Simulation summary

| Crystal | Space group | Functional | Result |
|---|---|---|---|
| La4AgSnO | #63 | DFT-r2SCAN | resistivity times mean free path along worst axis 55.0 ×10⁻¹⁶ Ω m² |
| Ca2Ni4Ga3Ge | #115 | DFT-r2SCAN | density 6.06 g/cm³ |